Simulation summary

We ran DFT (r2SCAN) on the (100) surface of MgPt5Ge (P4/mmm) (ending in half a plane of MgPt2 over Pt3Ge) and found that its surface relaxation Δz of the outer Mg atoms (relative to the slab center, outward positive) is -0.09 Å and its surface relaxation Δz of the outer Pt atoms (relative to the slab center, outward positive) is -0.09 Å.
When C22H34Co2N2O20(100) surface (P-1) (top layer O (out of CO), then half a plane of H, O, CO, half a plane of H, H, C (out of CO) and C) is calculated with r²SCAN+rVV10, the surface relaxation Δz of the outer O atoms (relative to the slab center, outward positive) is -0.81 Å.
When L21 AlAu2Mn(100) surface (top layer half a plane of MnAl, then 2 Au) is calculated with DFT (r2SCAN), the surface relaxation Δz of the outer Mn atoms (relative to the slab center, outward positive) is -0.42 Å and the surface relaxation Δz of the outer Al atoms (relative to the slab center, outward positive) is -0.28 Å.
When monoclinic BaBiO3(111) surface (C2/m) (top layer O, then O and O) is calculated with DFT (r2SCAN), the surface relaxation Δz of the outer O atoms (relative to the slab center, outward positive) is -0.46 Å.
When the (111) surface of PuSn3 (Pm-3m) (ending in PuSn3 over PuSn3) is calculated with DFT (r2SCAN), the surface relaxation Δz of the outer Sn atoms (relative to the slab center, outward positive) is 0.07 Å and the surface relaxation Δz of the outer Pu atoms (relative to the slab center, outward positive) is -0.13 Å.
We ran DFT (r2SCAN) on BaC2N2S2(001) surface (C2/c) (top layer N, then C) and found that its surface relaxation Δz of the outer N atoms (relative to the slab center, outward positive) is -0.25 Å.
When C3Mg2(010) surface (C2/m) (top layer C3Mg2, then C3Mg2) is calculated with DFT (r2SCAN), the surface relaxation Δz of the outer Mg atoms (relative to the slab center, outward positive) is -0.06 Å and the surface relaxation Δz of the outer C atoms (relative to the slab center, outward positive) is 0.05 Å.
We ran DFT (r2SCAN) on In2IrO6(100) surface (P4_2/mnm) (top layer O, then 2 O) and found that its surface relaxation Δz of the outer O atoms (relative to the slab center, outward positive) is 0.16 Å.
We ran r²SCAN+rVV10 on Te8Zr5(20-1) surface (C2/m) (top layer half a plane of Zr, then 4 Te) and found that its surface relaxation Δz of the outer Zr atoms (relative to the slab center, outward positive) is -0.48 Å.
We ran r²SCAN+U on Ge2MoO6(110) surface (C2/c) (top layer Ge, then 3 O) and found that its surface relaxation Δz of the outer Ge atoms (relative to the slab center, outward positive) is 0.34 Å.
We ran r²SCAN+rVV10 on Bi5K6Zn(010) surface (Pmmn) (top layer K, then Bi) and found that its surface relaxation Δz of the outer K atoms (relative to the slab center, outward positive) is -0.38 Å.
We ran r²SCAN+rVV10 on CdHgSSe(11-20) surface (R3m) (top layer CdHgSSe, then CdHgSSe) and found that its surface relaxation Δz of the outer Hg atoms (relative to the slab center, outward positive) is -0.44 Å, its surface relaxation Δz of the outer Cd atoms (relative to the slab center, outward positive) is -0.65 Å, its surface relaxation Δz of the outer Se atoms (relative to the slab center, outward positive) is 0.40 Å and its surface relaxation Δz of the outer S atoms (relative to the slab center, outward positive) is -0.02 Å.
We ran DFT (r2SCAN) on NbPRu(001) surface (Pnma) (top layer Ru, then P) and found that its surface relaxation Δz of the outer Ru atoms (relative to the slab center, outward positive) is -0.23 Å.
We ran DFT (r2SCAN) on the (201) surface of Ta3Si2 (P4/mbm) (ending in Si over Ta) and found that its surface relaxation Δz of the outer Si atoms (relative to the slab center, outward positive) is 0.11 Å.
We ran r²SCAN+U on BaF6MgNi(10-10) surface (P-31c) (top layer half a plane of Ba2F4, then MgNi) and found that its surface relaxation Δz of the outer Ba atoms (relative to the slab center, outward positive) is -0.39 Å.
We ran r²SCAN+U on O8SrTi4(001) surface (P-1) (top layer half a plane of Sr, then 3 O) (remark: The ionisation energy lies outside the usual range, so it may be wrong) and found that its surface relaxation Δz of the outer Sr atoms (relative to the slab center, outward positive) is -0.35 Å.
When O2SrZn(101) surface (Pnma) (top layer Zn, then Sr and O) is calculated with DFT (r2SCAN), the surface relaxation Δz of the outer Zn atoms (relative to the slab center, outward positive) is -0.23 Å.
When Gd3O6Sc(21-34) surface (R-3) (top layer GdO, then GdO and O) is calculated with DFT (r2SCAN), the surface relaxation Δz of the outer Gd atoms (relative to the slab center, outward positive) is -0.22 Å and the surface relaxation Δz of the outer O atoms (relative to the slab center, outward positive) is -0.07 Å.
When O5Sc2Se(21-1) surface (P2_1/c) (top layer OSe (out of Sc2OSe), then O, half a plane of O, half a plane of O, O, 2 O, O, 2 Sc (out of Sc2OSe) and Sc2OSe) is calculated with DFT (r2SCAN), the surface relaxation Δz of the outer O atoms (relative to the slab center, outward positive) is -1.17 Å and the surface relaxation Δz of the outer Se atoms (relative to the slab center, outward positive) is -0.32 Å.
We ran DFT (r2SCAN) on the (100) surface of fcc Fe (Fm-3m) (ending in Fe over Fe) and found that its surface relaxation Δz of the outer Fe atoms (relative to the slab center, outward positive) is -0.04 Å.
We ran DFT (r2SCAN) on the (101) surface of CaCu2Si2 (I4/mmm) (ending in half a plane of Ca over Cu) and found that its surface relaxation Δz of the outer Ca atoms (relative to the slab center, outward positive) is -0.19 Å.
We ran DFT (r2SCAN) on Au2Mg3Sn(001) surface (P4/mmm) (top layer half a plane of Sn, then Mg) and found that its surface relaxation Δz of the outer Sn atoms (relative to the slab center, outward positive) is -0.32 Å.
When γ-Cu3Sn(111) surface (Fm-3m) (top layer half a plane of Cu, then Cu and Sn) is calculated with DFT (r2SCAN), the surface relaxation Δz of the outer Cu atoms (relative to the slab center, outward positive) is -0.43 Å.
We ran r²SCAN+rVV10 on F9MoOSb(10-2) surface (P2_1/c) (top layer F, then F) and found that its surface relaxation Δz of the outer F atoms (relative to the slab center, outward positive) is 0.01 Å.